Ba2 O1 Sb2 Zn2 [P6_3/mmc] | derived from AMSET without the carriers' screening of phonons (r2SCAN's bands fitted to HSE06's, with spin-orbit coupling), and from the phonons' Boltzmann equation (r2SCAN) | dimensionless figure of merit at 600 K, optimized over hole concentration, with the phonon thermal conductivity scaled from 300 K: 0.2063
Cu1 Ga3 P2 Se2 [P-4m2] | derived from AMSET without the carriers' screening of phonons (r2SCAN's bands fitted to HSE06's, with spin-orbit coupling), and from the phonons' Boltzmann equation (r2SCAN) | dimensionless figure of merit at 600 K, optimized over hole concentration, with the phonon thermal conductivity scaled from 300 K: 0.198
Ag1 Ga1 Mg2 Te4 [I-42m] | derived from AMSET without the carriers' screening of phonons (r2SCAN's bands fitted to HSE06's, with spin-orbit coupling), and from the phonons' Boltzmann equation (r2SCAN) | dimensionless figure of merit at 600 K, optimized over hole concentration, with the phonon thermal conductivity scaled from 300 K: 0.415
chalcopyrite-type CuPN2 | derived from AMSET without the carriers' screening of phonons (r2SCAN's bands fitted to HSE06's, with spin-orbit coupling), and from the phonons' Boltzmann equation (r2SCAN) | dimensionless figure of merit at 600 K, optimized over hole concentration, with the phonon thermal conductivity scaled from 300 K: 0.113
K1 Nb1 Se2 [P6_3/mmc] | derived from AMSET without the carriers' screening of phonons (r2SCAN's bands fitted to HSE06's, with spin-orbit coupling), and from the phonons' Boltzmann equation (r2SCAN+rVV10) | dimensionless figure of merit at 600 K, optimized over hole concentration, with the phonon thermal conductivity scaled from 300 K: 0.366
Ge2 O7 Sr3 [I4/mmm] | derived from AMSET without the carriers' screening of phonons (r2SCAN's bands fitted to HSE06's, with spin-orbit coupling), and from the phonons' Boltzmann equation (r2SCAN+rVV10) | dimensionless figure of merit at 600 K, optimized over hole concentration, with the phonon thermal conductivity scaled from 300 K: 0.051